DFT results

formula	space group	system	theory	result
cubic ordered Ba0.5Ca0.5B6	Fm-3m	-	DFT-r2SCAN	calculated band gap 0.00 eV
trigonal zinc titanium nitride(11-20) slab	P3m1	outermost layer ZnTiN2, subsurface ZnTiN2	DFT-r2SCAN	outer atoms move out from slab middle (Zn) 0.10 Å; outer atoms move out from slab middle (Ti) -0.26 Å; outer atoms move out from slab middle (N) 0.00 Å
hexagonal CsCa(CO3)F	P-62m	at a temperature of 300 K	DFT-r2SCAN	lattice thermal conductivity within one 100 nm grain (a) 1.2 W/(m K); lattice thermal conductivity within one 100 nm grain (b) 1.2 W/(m K)
monoclinic Rh2Zn	C2/m	-	DFT-r2SCAN	width of hyperbolic range 0.00 eV; mean interband ε2 from 800 to 2500 nm 60